Calculated properties

With r2SCAN meta-GGA, we obtain for amorphous Fe₄₉Co₂₀Al₁₆B₁₅ (at.%) (remark: a learned potential made the glass) a vibrational entropy at 300 K of 3.02 k_B per atom and an energy of zero-point motion of 47.8 meV per atom.
Calculations on amorphous HfO₂–SiO₂ (64 mol% HfO₂, 36 mol% SiO₂) with r2SCAN+rVV10 (remark: a learned potential made the glass) yield a vibrational entropy at 300 K of 2.19 k_B per atom and an energy of zero-point motion of 80.7 meV per atom.
With r2SCAN+rVV10, we obtain for amorphous Ga₂₁Se₇₉ (at.%) (remark: a learned potential made the glass) a vibrational entropy at 300 K of 4.97 k_B per atom and an energy of zero-point motion of 26.3 meV per atom.
With r2SCAN+rVV10, we obtain for amorphous (In₂O₃)₀.₅₆₂(MgO)₀.₄₃₈ (remark: a learned potential made the glass) a vibrational entropy at 300 K of 2.53 k_B per atom and an energy of zero-point motion of 62.3 meV per atom.
Calculations on amorphous Si66N26C8 at 2.588 g/cm³ with r2SCAN+rVV10 (remark: a learned potential made the glass) yield a vibrational entropy at 300 K of 1.77 k_B per atom and an energy of zero-point motion of 85.2 meV per atom.
With r2SCAN+rVV10, we obtain for amorphous Ta31Ge30Si24Nb15 oxide (remark: a learned potential made the glass; the cells have voids) a vibrational entropy at 300 K of 2.23 k_B per atom and an energy of zero-point motion of 81.6 meV per atom.
Calculations on amorphous (Al₂O₃)₀.₄₂₉(SrO)₀.₅₇₁ with r2SCAN+rVV10 (remark: a learned potential made the glass) yield a vibrational entropy at 300 K of 2.30 k_B per atom and an energy of zero-point motion of 75.7 meV per atom.
Calculations on amorphous Ge40S60 with r2SCAN+rVV10 (remark: a learned potential made the glass) yield a vibrational entropy at 300 K of 3.76 k_B per atom and an energy of zero-point motion of 40.2 meV per atom.